DFT results

compound & symmetry & system & theory & remark & result \\
\hline
rhombohedral MoAl$_5$ & R$\bar{3}$c, no. 167 & - & DFT (r2SCAN) & - & DOS(E$_F$) 0.23 per eV per atom \\
monoclinic Na$_2$NpS$_3$ & C2/m, no. 12 & - & DFT (r2SCAN) & - & electron effective mass m$_n$* (density of states) 14 m_0; effective density of states at the conduction band edge at 300 K 1.3e+21 cm^-3; gap to the next-higher conduction band in the same spin channel 0.03 eV; hole effective mass 14 m_0; valence-band density-of-states effective mass 15 m_0; effective valence band density of states (300 K) 1.5e+21 cm^-3 \\
tetragonal Mg$_2$V$_2$Zr & I4/mmm, no. 139 & - & hybrid DFT (HSE06) & not the ground state; doubtful & ΔH$_f$ 0.37 eV per atom \\
tetragonal Mn$_2$GeSn & P4/mmm, no. 123 & - & DFT-PBEsol & not the ground state & volume 14.2 Å3/atom \\
orthorhombic Au$_4$CuGa & Cmmm, no. 65 & - & DFT (r2SCAN) & - & density of states within about 0.2 eV of the Fermi energy 0.287 states/eV per atom \\
Sr4ZrPb3O12 & P-1 & +1.6% biaxial strain in the (010) plane, other dimensions held & DFT-PBEsol & doubtful & static k value 31.3 \\
orthorhombic TaCrBe & Imma, no. 74 & - & DFT-PBEsol & - & density 10.84 g/cm3; E$_{compound}$ − E$_{competing}$ phases 73 meV/atom; DOS at the Fermi level 0.70 per eV per atom \\
orthorhombic AgBiSb$_2$Te$_4$ & Fmmm, no. 69 & - & DFT-PBEsol & - & volume 29.3 Å3/atom \\
tetragonal Nb$_2$Zn & I4/mmm, no. 139 & - & DFT-PBEsol & without LO-TO splitting & ω$_{max}$(Γ) 209 cm^-1 \\
monoclinic CsCuUS$_4$ & P2$_1$/m, no. 11 & - & r²SCAN+rVV10 & - & magnetization M 0.17 μB/atom \\
orthorhombic SrTi$_3$O$_4$ & Immm, no. 71 & - & r²SCAN+U & - & density 4.54 g/cm3; E$_{compound}$ − E$_{competing}$ phases 89 meV/atom \\
monoclinic Ba$_2$Nb$_6$O$_{15}$(TeO$_3$)$_2$ & C2/m, no. 12 & free carriers (electrons) & HSE06 + SOC & - & Seebeck coefficient (1e+18 cm⁻³ doping, 900 K) -769 μV K⁻¹; Seebeck coefficient (1e+19 cm⁻³ doping, 900 K) -570 μV K⁻¹; Seebeck coefficient (1e+20 cm⁻³ doping, 900 K) -372 μV K⁻¹; Seebeck coefficient (1e+21 cm⁻³ doping, 900 K) -177 μV K⁻¹ \\